Calculated properties

With r²SCAN, we obtain for As4Cd2GeSi in I-42m a lowest ω_opt(Γ) (< 0 if imaginary) of 49.06 1/cm.

Calculations on CuGaSe2 in P3m1 (300 K) with r²SCAN (remark: metallic, and in good metals electrons carry most of the heat; the lattice part leaves out scattering by electrons, so may be too high) yield a lattice thermal conductivity of 4.9 W/(m·K), an isotopically pure κph of 4.9 W/(m·K), a lattice thermal conductivity including grain-boundary scattering (100 nm grains) of 2.8 W/(m·K), a phonon thermal diffusivity Dph of 2.7 mm²/s, a heat capacity at constant volume (Cv) of 1.78 MJ/(m³ K) and a heat-capacity-weighted relative anharmonic linewidth (% of phonon frequency) of 3.5.

Calculations on Mg5SbSi in P4/mmm with r²SCAN yield a second-highest principal plasma energy divided by the highest of 0.68, a total solar absorptance of a smooth, flat surface of 33 %, a daylight transmittance at a film thickness of 10 nm of 36 %, a −ε′/ε″ (532 nm) of 0.31, a reflectance at 532 nm of 53 % and a reflectance contrast between polarisations at 532 nm of 43 points.

With r2SCAN+rVV10, we obtain for Ag6SnTe4 in Fmm2 a compression modulus of 52 GPa.